DFT results

At the r²SCAN level, AlCa3O (space group Pm-3m, no. 221) shows a volume of the conventional unit cell (5 atoms) of 112.9 Å³.
According to r²SCAN+rVV10, W2O2Te3Se4Cl8 (space group Cc, no. 9) has a volume of the conventional unit cell of 1955 Å³, a number of formula units Z of 4 and a volume per atom of 25.73 Å³.
According to PBEsol, AuPt (space group P4/mmm, no. 123) has a volume of the conventional unit cell of 32.23 Å³ and a number of formula units Z of 1.
At the PET-MAD-S 1.6 (machine-learned potential) level, MgCdSSe (space group R3m) shows a volume of the conventional unit cell (hexagonal axes) of 308.2 Å³ and a number of atoms in the cell of 12.
According to LDA, Ge5C (space group P-62m, no. 189) has a volume of the conventional unit cell (12 atoms) of 212.6 Å³.
According to PET-OMAD-S (machine-learned potential), ordered Mg0.25Hg0.75Se (space group C2/m, no. 12) has a volume of the conventional unit cell of 371.6 Å³ and a number of atoms in the cell of 16.
At the SevenNet-l3i5+D3(BJ) (machine-learned potential) level, YLiF4 (space group I4_1/a, no. 88) shows a volume of the conventional unit cell (24 atoms) of 292.3 Å³.
At the r²SCAN+rVV10 level, cristobalite-type BPO4 (space group I-4, no. 82) shows a volume of the conventional unit cell (Z = 2) of 123.4 Å³ and a volume per atom of 10.28 Å³.